Computed values

YMgPd5Si2 (P4/mmm) | r2SCAN | electric field gradient Vzz at Y -0.63 ×10²¹ V/m² | η of the EFG at Y 0.00 | electric field gradient Vzz at Mg -0.92 ×10²¹ V/m² | η of the EFG at Mg 0.00 | Mg NQCC (absolute value) 4.41 MHz | Mg NQR frequency ν_NQR (highest line) 1.32 MHz
K2MnU3O11 (R-3c) | r2SCAN+U | electric field gradient Vzz at K 0.53 ×10²¹ V/m² | η of the EFG at K 0.00 | K NQCC (absolute value) 0.766 MHz | K NQR frequency ν_NQR (highest line) 0.383 MHz | electric field gradient Vzz at Mn 1.00 ×10²¹ V/m² | η of the EFG at Mn 0.00
NiIr2Pt (No. 119) | r2SCAN | electric field gradient Vzz at Ni -2.41 ×10²¹ V/m² | η of the EFG at Ni 0.00 | Ni NQCC (absolute value) 9.44 MHz | Ni NQR frequency ν_NQR (highest line) 4.72 MHz
MoFe3Pt12 (No. 123) | r2SCAN | electric field gradient Vzz at Mo -1.47 ×10²¹ V/m² | Mo NQCC (absolute value) 0.784 MHz | Mo NQR frequency ν_NQR (highest line) 0.232 MHz
Mn2Rh4Ir3 (C2/m) | r2SCAN | electric field gradient Vzz at Mn -0.54 ×10²¹ V/m² | Mn NQCC (absolute value) 4.29 MHz | Mn NQR frequency ν_NQR (highest line) 1.28 MHz
Mg2Ni2Ge3 (No. 12) | r2SCAN | electric field gradient Vzz at Mg -0.92 ×10²¹ V/m² | η of the EFG at Mg 0.42 | Mg NQCC (absolute value) 4.45 MHz | Mg NQR frequency ν_NQR (highest line) 1.29 MHz | electric field gradient Vzz at Ni -1.86 ×10²¹ V/m² | η of the EFG at Ni 0.88
C17H19ClN2Ti (No. 2) | r2SCAN+rVV10 | electric field gradient Vzz at Ti -2.84 ×10²¹ V/m² | η of the EFG at Ti 0.18 | Ti NQCC (absolute value) 17.0 MHz | Ti NQR frequency ν_NQR (highest line) 3.62 MHz | electric field gradient Vzz at Cl 6.81 ×10²¹ V/m² | η of the EFG at Cl 0.78
CsTlCeBr6 (No. 163) | r2SCAN+rVV10 | electric field gradient Vzz at Ce -0.132 ×10²¹ V/m² | η of the EFG at Ce 0.00 | electric field gradient Vzz at Br 7.37 ×10²¹ V/m² | η of the EFG at Br 0.67 | Br NQCC (absolute value) 55.0 MHz | Br NQR frequency ν_NQR (highest line) 29.5 MHz